[r2SCAN meta-GGA] ordered AgIn0.5Ga0.5 [R3m]: permittivity at 633 nm (ε1) = -23, permittivity at 633 nm (ε2) = 16
[r2SCAN meta-GGA] NiCu3 [Pmmm]: permittivity at 633 nm (ε1) = -10, permittivity at 633 nm (ε2) = 19
[r2SCAN meta-GGA] Sr2MgPt4Zn3 [P-4m2]: permittivity at 633 nm (ε1) = -6.1, permittivity at 633 nm (ε2) = 17
[r2SCAN meta-GGA] Ca3YZn4 [P4/mmm]: permittivity at 633 nm (ε1) = -3.8, permittivity at 633 nm (ε2) = 9.3
[r2SCAN meta-GGA] MgRh4 [I4/m]: permittivity at 633 nm (ε1) = -21, permittivity at 633 nm (ε2) = 37
[r2SCAN meta-GGA] HPaRh3 [Pm-3m]: permittivity at 633 nm (ε1) = 9.0, permittivity at 633 nm (ε2) = 11
[r2SCAN meta-GGA] Ca3Ge4Pd4 [Immm]: permittivity at 633 nm (ε1) = -7.4, permittivity at 633 nm (ε2) = 9.7
[r2SCAN meta-GGA] AlGa4La2Ni3 [P-4m2]: permittivity at 633 nm (ε1) = -4.0, permittivity at 633 nm (ε2) = 15
[r2SCAN meta-GGA] Al3Pd2Sr2 [C2/m]: permittivity at 633 nm (ε1) = -5.0, permittivity at 633 nm (ε2) = 10
[r2SCAN meta-GGA] Ca8MgPt2 [C2/m]: permittivity at 633 nm (ε1) = -8.5, permittivity at 633 nm (ε2) = 7.8
[r2SCAN meta-GGA] ordered W0.5Mo0.5Cr [P4/mmm]: permittivity at 633 nm (ε1) = 7.9, permittivity at 633 nm (ε2) = 33
[r2SCAN meta-GGA] GaZr2 [P63/mmc]: permittivity at 633 nm (ε1) = 6.2, permittivity at 633 nm (ε2) = 20
[r2SCAN meta-GGA] Zr3TiN4 [Pm-3m]: permittivity at 633 nm (ε1) = -12, permittivity at 633 nm (ε2) = 2.0
[r2SCAN meta-GGA] Ca3Ge3Ni [C2/m]: permittivity at 633 nm (ε1) = 8.0, permittivity at 633 nm (ε2) = 15
[r2SCAN meta-GGA] Ca5Sn3 [I4/mcm]: permittivity at 633 nm (ε1) = 16, permittivity at 633 nm (ε2) = 23
[r2SCAN meta-GGA] AlN4Ti3 [Pm-3m]: permittivity at 633 nm (ε1) = -5.3, permittivity at 633 nm (ε2) = 2.1